With DFT-r2SCAN, we obtain for Sr2RhZn4Ga3 in P-4m2 an electron occupation of the 4d subshell per rhodium atom of 8.7, an occupied Rh 4d band center relative to the Fermi level of -1.89 eV, an electron occupation of the 3d subshell per zinc atom of 10, an occupied Zn 3d band center relative to the Fermi level of -7.35 eV, an electron occupation of the 4s subshell per gallium atom of 1.6 and an occupied Ga 4s band center relative to the Fermi level of -6.37 eV. With r2SCAN+U, we obtain for Pb2PtPuO6 in C2/m an electron occupation of the 6s subshell per lead atom of 1.8, an occupied Pb 6s band center relative to the Fermi level of -6.43 eV, an electron occupation of the 6p subshell per lead atom of 0.9, an occupied Pb 6p band center relative to the Fermi level of -4.03 eV, an electron occupation of the 5d subshell per platinum atom of 8.0 and an occupied Pt 5d band center relative to the Fermi level of -2.85 eV. With DFT-r2SCAN, we obtain for Ba3In2Ge4 in C2/m an electron occupation of the 5p subshell per barium atom of 5.9, an occupied Ba 5p band center relative to the Fermi level of -13.90 eV, an electron occupation of the 5s subshell per indium atom of 1.3, an occupied In 5s band center relative to the Fermi level of -5.77 eV, an electron occupation of the 5p subshell per indium atom of 2.4 and an occupied In 5p band center relative to the Fermi level of -2.76 eV. With DFT-r2SCAN, we obtain for V3GaCN in P-3m1 an electron occupation of the 3d subshell per vanadium atom of 3.7, an occupied V 3d band center relative to the Fermi level of -2.91 eV, an electron occupation of the 4s subshell per gallium atom of 1.2, an occupied Ga 4s band center relative to the Fermi level of -6.72 eV, an electron occupation of the 4p subshell per gallium atom of 2.3 and an occupied Ga 4p band center relative to the Fermi level of -3.57 eV.